Calculated properties

When p-type carriers in rhombohedral ZnSnO3 (R-3c, rhombohedral) is calculated with r2SCAN + spin-orbit coupling, the Seebeck coefficient at 600 K and a carrier concentration of 1e+18 cm⁻³ is 794 μV/K, the Seebeck coefficient at 600 K and a carrier concentration of 1e+19 cm⁻³ is 596 μV/K, the Seebeck coefficient at 600 K and a carrier concentration of 1e+20 cm⁻³ is 398 μV/K and the Seebeck coefficient at 600 K and a carrier concentration of 1e+21 cm⁻³ is 207 μV/K. We ran r2SCAN + spin-orbit coupling on p-type carriers in triclinic In2SiS3 (P-1, triclinic) (remark: The undoped crystal's own electrons and holes change the coefficient by 10 μV/K or more up to 10¹⁸ per cm³ at 900 K, and the second set's often at heavier doping and lower temperature too. Those values hang on the gap, and on giving electrons and holes the same relaxation time. r2SCAN usually makes a gap too narrow. HSE06 gives these bands a gap of 1.02 eV) and found that its Seebeck coefficient at 600 K and a carrier concentration of 1e+18 cm⁻³ is 534 μV/K, its Seebeck coefficient at 600 K and a carrier concentration of 1e+19 cm⁻³ is 338 μV/K, its Seebeck coefficient at 600 K and a carrier concentration of 1e+20 cm⁻³ is 150 μV/K and its Seebeck coefficient at 600 K and a carrier concentration of 1e+21 cm⁻³ is 36 μV/K. When p-type carriers in orthorhombic Mg2HgS3 (Fdd2, orthorhombic) is calculated with r2SCAN + spin-orbit coupling, the Seebeck coefficient at 600 K and a carrier concentration of 1e+18 cm⁻³ is 716 μV/K, the Seebeck coefficient at 600 K and a carrier concentration of 1e+19 cm⁻³ is 518 μV/K, the Seebeck coefficient at 600 K and a carrier concentration of 1e+20 cm⁻³ is 322 μV/K and the Seebeck coefficient at 600 K and a carrier concentration of 1e+21 cm⁻³ is 142 μV/K. We ran HSE06 + spin-orbit coupling on p-type carriers in beta-K2Te2 (P6_3/mmc, hexagonal) and found that its Seebeck coefficient at 600 K and a carrier concentration of 1e+18 cm⁻³ is 535 μV/K, its Seebeck coefficient at 600 K and a carrier concentration of 1e+19 cm⁻³ is 339 μV/K and its Seebeck coefficient at 600 K and a carrier concentration of 1e+20 cm⁻³ is 159 μV/K. We ran r2SCAN + spin-orbit coupling on electrons in Sb2O2(SO4) (P21212) and found that its Seebeck coefficient at 600 K and a carrier concentration of 1e+18 cm⁻³ is -711 μV/K, its Seebeck coefficient at 600 K and a carrier concentration of 1e+19 cm⁻³ is -513 μV/K, its Seebeck coefficient at 600 K and a carrier concentration of 1e+20 cm⁻³ is -319 μV/K and its Seebeck coefficient at 600 K and a carrier concentration of 1e+21 cm⁻³ is -148 μV/K. When p-type carriers in tetragonal Dy2O2Te (I4/mmm, tetragonal) is calculated with hybrid DFT (HSE06), the Seebeck coefficient at 600 K and a carrier concentration of 1e+18 cm⁻³ is 680 μV/K, the Seebeck coefficient at 600 K and a carrier concentration of 1e+19 cm⁻³ is 482 μV/K, the Seebeck coefficient at 600 K and a carrier concentration of 1e+20 cm⁻³ is 284 μV/K and the Seebeck coefficient at 600 K and a carrier concentration of 1e+21 cm⁻³ is 99 μV/K. When holes in Ga2O3 (Pbcn) is calculated with r2SCAN + spin-orbit coupling, the Seebeck coefficient at 600 K and a carrier concentration of 1e+18 cm⁻³ is 885 μV/K, the Seebeck coefficient at 600 K and a carrier concentration of 1e+19 cm⁻³ is 687 μV/K, the Seebeck coefficient at 600 K and a carrier concentration of 1e+20 cm⁻³ is 488 μV/K and the Seebeck coefficient at 600 K and a carrier concentration of 1e+21 cm⁻³ is 291 μV/K. When electron carriers in tetragonal CsNaSe (P4/nmm, tetragonal) is calculated with r2SCAN + spin-orbit coupling, the Seebeck coefficient at 600 K and a carrier concentration of 1e+18 cm⁻³ is -436 μV/K, the Seebeck coefficient at 600 K and a carrier concentration of 1e+19 cm⁻³ is -248 μV/K and the Seebeck coefficient at 600 K and a carrier concentration of 1e+20 cm⁻³ is -126 μV/K. We ran r2SCAN + spin-orbit coupling on electron carriers in monoclinic Sr3CaTi4O12 (C2, monoclinic) and found that its Seebeck coefficient at 600 K and a carrier concentration of 1e+18 cm⁻³ is -721 μV/K, its Seebeck coefficient at 600 K and a carrier concentration of 1e+19 cm⁻³ is -523 μV/K, its Seebeck coefficient at 600 K and a carrier concentration of 1e+20 cm⁻³ is -328 μV/K and its Seebeck coefficient at 600 K and a carrier concentration of 1e+21 cm⁻³ is -148 μV/K. When electron carriers in orthorhombic AgC6F5 (Cmcm, orthorhombic) is calculated with r2SCAN + spin-orbit coupling, the Seebeck coefficient at 600 K and a carrier concentration of 1e+18 cm⁻³ is -757 μV/K, the Seebeck coefficient at 600 K and a carrier concentration of 1e+19 cm⁻³ is -558 μV/K, the Seebeck coefficient at 600 K and a carrier concentration of 1e+20 cm⁻³ is -360 μV/K and the Seebeck coefficient at 600 K and a carrier concentration of 1e+21 cm⁻³ is -160 μV/K. We ran r2SCAN + spin-orbit coupling on p-type carriers in rhombohedral Cd2TeS (R3m, rhombohedral) (remark: The undoped crystal's own electrons and holes change the coefficient by 10 μV/K or more up to 10¹⁹ per cm³ at 600 K and up to 10¹⁹ at 900 K, and the second set's often at heavier doping and lower temperature too. Those values, of which some even have their sign reversed, hang on the gap, and on giving electrons and holes the same relaxation time. r2SCAN usually makes a gap too narrow. HSE06 gives these bands a gap of 0.59 eV) and found that its Seebeck coefficient at 600 K and a carrier concentration of 1e+18 cm⁻³ is 21 μV/K, its Seebeck coefficient at 600 K and a carrier concentration of 1e+19 cm⁻³ is 283 μV/K, its Seebeck coefficient at 600 K and a carrier concentration of 1e+20 cm⁻³ is 140 μV/K and its Seebeck coefficient at 600 K and a carrier concentration of 1e+21 cm⁻³ is 44 μV/K. When p-type carriers in tetragonal Ba2AuInO4 (P4/mmm, tetragonal) is calculated with HSE06 + spin-orbit coupling, the Seebeck coefficient at 600 K and a carrier concentration of 1e+18 cm⁻³ is 574 μV/K, the Seebeck coefficient at 600 K and a carrier concentration of 1e+19 cm⁻³ is 377 μV/K, the Seebeck coefficient at 600 K and a carrier concentration of 1e+20 cm⁻³ is 192 μV/K and the Seebeck coefficient at 600 K and a carrier concentration of 1e+21 cm⁻³ is 103 μV/K. When p-type carriers in rhombohedral MgTi4(PO4)6 (R-3, rhombohedral) is calculated with r2SCAN + spin-orbit coupling, the Seebeck coefficient at 600 K and a carrier concentration of 1e+18 cm⁻³ is 685 μV/K, the Seebeck coefficient at 600 K and a carrier concentration of 1e+19 cm⁻³ is 487 μV/K, the Seebeck coefficient at 600 K and a carrier concentration of 1e+20 cm⁻³ is 289 μV/K and the Seebeck coefficient at 600 K and a carrier concentration of 1e+21 cm⁻³ is 96 μV/K. We ran HSE06 + spin-orbit coupling on p-type carriers in orthorhombic AuAlTe2 (Pccm, orthorhombic) and found that its Seebeck coefficient at 600 K and a carrier concentration of 1e+18 cm⁻³ is 507 μV/K, its Seebeck coefficient at 600 K and a carrier concentration of 1e+19 cm⁻³ is 312 μV/K, its Seebeck coefficient at 600 K and a carrier concentration of 1e+20 cm⁻³ is 143 μV/K and its Seebeck coefficient at 600 K and a carrier concentration of 1e+21 cm⁻³ is 68 μV/K. We ran HSE06 + spin-orbit coupling on electron carriers in defect chalcopyrite ZnAl2Te4 and found that its Seebeck coefficient at 600 K and a carrier concentration of 1e+18 cm⁻³ is -558 μV/K, its Seebeck coefficient at 600 K and a carrier concentration of 1e+19 cm⁻³ is -365 μV/K, its Seebeck coefficient at 600 K and a carrier concentration of 1e+20 cm⁻³ is -199 μV/K and its Seebeck coefficient at 600 K and a carrier concentration of 1e+21 cm⁻³ is -86 μV/K. We ran HSE06 + spin-orbit coupling on holes in MgMoN2 (P63/mmc) and found that its Seebeck coefficient at 600 K and a carrier concentration of 1e+18 cm⁻³ is 490 μV/K, its Seebeck coefficient at 600 K and a carrier concentration of 1e+19 cm⁻³ is 294 μV/K and its Seebeck coefficient at 600 K and a carrier concentration of 1e+20 cm⁻³ is 123 μV/K. When holes in La3ReO8 (Cmcm) is calculated with r2SCAN + spin-orbit coupling, the Seebeck coefficient at 600 K and a carrier concentration of 1e+18 cm⁻³ is 806 μV/K, the Seebeck coefficient at 600 K and a carrier concentration of 1e+19 cm⁻³ is 608 μV/K, the Seebeck coefficient at 600 K and a carrier concentration of 1e+20 cm⁻³ is 410 μV/K and the Seebeck coefficient at 600 K and a carrier concentration of 1e+21 cm⁻³ is 212 μV/K. We ran r2SCAN + spin-orbit coupling on holes in tetragonal Rb2TeBr6 (I4/m) and found that its Seebeck coefficient at 600 K and a carrier concentration of 1e+18 cm⁻³ is 732 μV/K, its Seebeck coefficient at 600 K and a carrier concentration of 1e+19 cm⁻³ is 533 μV/K, its Seebeck coefficient at 600 K and a carrier concentration of 1e+20 cm⁻³ is 334 μV/K and its Seebeck coefficient at 600 K and a carrier concentration of 1e+21 cm⁻³ is 131 μV/K. When electron carriers in orthorhombic AuAsTe (Pca2_1, orthorhombic) is calculated with r2SCAN + spin-orbit coupling (remark: The undoped crystal's own electrons and holes change the coefficient by 10 μV/K or more up to 10¹⁸ per cm³ at 600 K and up to 10¹⁹ at 900 K, and the second set's often at heavier doping and lower temperature too. Those values hang on the gap, and on giving electrons and holes the same relaxation time. r2SCAN usually makes a gap too narrow. HSE06 gives these bands a gap of 0.72 eV), the Seebeck coefficient at 600 K and a carrier concentration of 1e+18 cm⁻³ is -391 μV/K, the Seebeck coefficient at 600 K and a carrier concentration of 1e+19 cm⁻³ is -336 μV/K, the Seebeck coefficient at 600 K and a carrier concentration of 1e+20 cm⁻³ is -170 μV/K and the Seebeck coefficient at 600 K and a carrier concentration of 1e+21 cm⁻³ is -89 μV/K. When p-type carriers in monoclinic BaSr(O2)2 (C2/m, monoclinic) is calculated with HSE06 + spin-orbit coupling, the Seebeck coefficient at 600 K and a carrier concentration of 1e+18 cm⁻³ is 802 μV/K, the Seebeck coefficient at 600 K and a carrier concentration of 1e+19 cm⁻³ is 604 μV/K, the Seebeck coefficient at 600 K and a carrier concentration of 1e+20 cm⁻³ is 407 μV/K and the Seebeck coefficient at 600 K and a carrier concentration of 1e+21 cm⁻³ is 219 μV/K. When electron carriers in tetragonal Ca2Mg2As2O (I4/mmm, tetragonal) is calculated with HSE06 + spin-orbit coupling, the Seebeck coefficient at 600 K and a carrier concentration of 1e+18 cm⁻³ is -443 μV/K, the Seebeck coefficient at 600 K and a carrier concentration of 1e+19 cm⁻³ is -250 μV/K and the Seebeck coefficient at 600 K and a carrier concentration of 1e+20 cm⁻³ is -93 μV/K. We ran HSE06 + spin-orbit coupling on electron carriers in double perovskite Ca2MgWO6 and found that its Seebeck coefficient at 600 K and a carrier concentration of 1e+18 cm⁻³ is -725 μV/K, its Seebeck coefficient at 600 K and a carrier concentration of 1e+19 cm⁻³ is -528 μV/K, its Seebeck coefficient at 600 K and a carrier concentration of 1e+20 cm⁻³ is -336 μV/K and its Seebeck coefficient at 600 K and a carrier concentration of 1e+21 cm⁻³ is -173 μV/K. We ran HSE06 + spin-orbit coupling on electrons in TlAlF4 (I4/mcm) and found that its Seebeck coefficient at 600 K and a carrier concentration of 1e+18 cm⁻³ is -641 μV/K, its Seebeck coefficient at 600 K and a carrier concentration of 1e+19 cm⁻³ is -443 μV/K, its Seebeck coefficient at 600 K and a carrier concentration of 1e+20 cm⁻³ is -251 μV/K and its Seebeck coefficient at 600 K and a carrier concentration of 1e+21 cm⁻³ is -94 μV/K. When electron carriers in monoclinic LaY15O24 (C2, monoclinic) is calculated with r2SCAN + spin-orbit coupling, the Seebeck coefficient at 600 K and a carrier concentration of 1e+18 cm⁻³ is -515 μV/K, the Seebeck coefficient at 600 K and a carrier concentration of 1e+19 cm⁻³ is -319 μV/K, the Seebeck coefficient at 600 K and a carrier concentration of 1e+20 cm⁻³ is -140 μV/K and the Seebeck coefficient at 600 K and a carrier concentration of 1e+21 cm⁻³ is -14 μV/K.